{"compound": "Cu2ZrSe3", "space_group": "C2/m", "method": "DFT (r2SCAN)", "electron effective mass m_n* (density of states) [mₑ]": 1.1, "N_c at 300 K [per cm³]": 2.9e+19, "splitting between the lowest and second-lowest conduction bands [eV]": 0.52, "hole effective mass m_h* [mₑ]": 0.68, "density-of-states mass m_d* for holes [mₑ]": 0.90, "valence band effective density of states N_v at 300 K [per cm³]": 2.1e+19}
{"compound": "Sc3BC3", "space_group": "P4/mmm", "system": "(110) surface, 7.0 Å film", "method": "hybrid DFT (HSE06)", "remark": "doubtful: it includes the strain energy of another functional's geometry", "surface energy γ [J m-2]": 1.20}
{"compound": "Fr2Cs3NaH6", "space_group": "Cm", "method": "DFT (PBEsol)", "remark": "without LO-TO splitting", "highest optical phonon frequency at Γ [cm^-1]": 756}
{"compound": "YSb3S6", "space_group": "P21/m", "method": "an optimally tuned hybrid (PBE-based, with a spin-orbit correction)", "computed smallest vertical gap minus fundamental gap at the optimally tuned hybrid level [eV]": 0.02}
{"compound": "ZnMoO4", "space_group": "P2/c", "system": "p-type carriers", "method": "HSE06 with spin–orbit coupling", "absolute Seebeck coefficient S(T = 600 K) at doping level N = 1e+18 cm⁻³ [uV/K]": 807, "absolute Seebeck coefficient S(T = 600 K) at doping level N = 1e+19 cm⁻³ [uV/K]": 609, "absolute Seebeck coefficient S(T = 600 K) at doping level N = 1e+20 cm⁻³ [uV/K]": 411, "absolute Seebeck coefficient S(T = 600 K) at doping level N = 1e+21 cm⁻³ [uV/K]": 215}
{"compound": "Rb3OBr", "space_group": "Pm-3m", "system": "electrons", "method": "r2SCAN with spin–orbit coupling", "remark": "The undoped crystal's own electrons and holes change the coefficient by 10 μV/K or more up to 10¹⁸ per cm³ at 900 K, and the second set's often at heavier doping and lower temperature too. Those values hang on the gap, and on giving electrons and holes the same relaxation time. r2SCAN usually makes a gap too narrow. HSE06 gives these bands a gap of 1.61 eV", "absolute Seebeck coefficient S(T = 600 K) at doping level N = 1e+18 cm⁻³ [uV/K]": -456, "absolute Seebeck coefficient S(T = 600 K) at doping level N = 1e+19 cm⁻³ [uV/K]": -262, "absolute Seebeck coefficient S(T = 600 K) at doping level N = 1e+20 cm⁻³ [uV/K]": -101}
{"compound": "ZrAu9", "space_group": "C2/m", "method": "DFT (r2SCAN)", "average interband ε₂ between 800 and 2500 nm": 44}
{"compound": "Y4Ge5Si2", "space_group": "P2/m", "method": "DFT (r2SCAN)", "unscreened Drude plasma frequency ħω_p [eV]": 3.73, "minimum unscreened plasma energy over polarizations [eV]": 2.88, "lowest plasmon energy [eV]": 15.40, "plasmonic quality factor −ε_1/ε_2 at 633 nm": 0.23, "fraction of incident sunlight absorbed by an opaque specimen [%]": 38, "visible transmittance T_vis at a film thickness of 10 nm [%]": 21}
{"compound": "Ti2Nb3CN4", "space_group": "P-6m2", "system": "neutral nitrogen vacancy (V_N) (next to 3 Nb and 3 Ti), 40-atom cell, μ_i = μ_i(pure element)", "method": "hybrid DFT (HSE06)", "remark": "doubtful: it includes the strain energy of another functional's geometry", "formation energy [eV]": 3.29}
{"compound": "YRuGeSi", "space_group": "P21/m", "method": "DFT (r2SCAN)", "ε_2^inter(3 eV)": 15, "ε_2^inter(5 eV)": 9.0}
{"compound": "NiSnF4", "space_group": "C2/c", "method": "hybrid DFT (HSE06)", "largest absolute integrated magnetization in any Ni atomic sphere [μ_B]": 1.75}
{"compound": "ZrRuB4", "space_group": "Pbam", "method": "DFT (r2SCAN)", "E_form [eV per atom]": -0.65}
{"compound": "cubic Y2O3", "system": "cadmium substitutional on yttrium (Cd_Y), 8a site, fractional coordinates 0, 0, 0, growth limit where the defect forms most readily", "method": "r2SCAN with HSE06 band edges", "defect formation energy at the valence band maximum (q = -1) [eV]": 3.12}
{"compound": "Si21Te79 glass (at.%)", "method": "r2SCAN+rVV10", "remark": "a learned potential made the glass", "constant-volume specific heat (harmonic approximation, 100 K) [J/g·K]": 0.171, "constant-volume specific heat (harmonic approximation, 150 K) [J/g·K]": 0.195, "constant-volume specific heat (harmonic approximation, 200 K) [J/g·K]": 0.208, "constant-volume specific heat (harmonic approximation, 250 K) [J/g·K]": 0.216, "constant-volume specific heat (harmonic approximation, 300 K) [J/g·K]": 0.221, "constant-volume specific heat (harmonic approximation, 400 K) [J/g·K]": 0.226}
{"compound": "Hf3Ni8Cu", "space_group": "R3m", "method": "DFT (r2SCAN)", "shortest Ni–Ni distance [Å]": 2.36, "first-neighbor distance r(Hf–Ni) [Å]": 2.67, "first-neighbor distance r(Ni–Cu) [Å]": 2.71}
{"compound": "FeRuSi2", "space_group": "P21", "method": "DFT (r2SCAN)", "E_form [eV per atom]": -0.45}